Computed values

| Crystal | Symmetry | System | Method | Remark | Result | experimental value |
|---|---|---|---|---|---|---|
| RbAcSeS | R3m | - | r2SCAN+rVV10 | - | mean Bader charge (Rb) 0.80 e; mean Bader charge (Ac) 2.03 e; mean Bader charge (Se) -1.40 e; mean Bader charge (S) -1.44 e | - |
| Cs4RbCuO2Se | P4/mmm | F substituting for O, 1 in 8 | DSH | doubtful: the k-mesh, or the interpolation on it, may be too coarse | net spin moment of the cell 1 μB | - |
| PtFe$_2$Zr$_5$ | I4/mcm, #140 | - | DFT (r2SCAN) | - | mean Bader basin volume (Zr) 16.5 Å³; mean Bader basin volume (Fe) 20.1 Å³; mean Bader basin volume (Pt) 29.7 Å³ | - |
| TiZrHfTe$_6$ | P3m1, #156 | - | rVV10 | - | bulk modulus 31 GPa | - |
| Al$_8$CoSc$_2$ | P4/mmm, #123 | - | DFT (r2SCAN) | - | mean Bader basin volume (Sc) 11.4 Å³; mean Bader basin volume (Co) 30.9 Å³; mean Bader basin volume (Al) 15.8 Å³ | - |
| dicesium trisulfide | Cmc2$_1$, #36 | T = 300 K | r2SCAN+rVV10 | - | frequency below which heat is carried (50%) 25 cm-1; frequency below which heat is carried (90%) 50 cm-1 | - |
| AuLa$_5$Te$_4$ | I4/m, #87 | - | r2SCAN+rVV10 | metallic, and in good metals electrons carry most of the heat | bulk over shear modulus 2.13; longitudinal sound speed 3.71 km/s; transverse sound speed 2.00 km/s; mean sound speed 2.23 km/s; Debye temperature 207 K; minimum lattice thermal conductivity 0.42 W/(m K) | - |
| silver gallium sulfide | I$\bar{4}$2d, #122 | constrained to the AgInS$_2$ lattice | hybrid DFT (HSE06) | - | calculated band gap 1.9 eV | unstrained AgGaS2 (I-42d): band gap = 2.7 eV |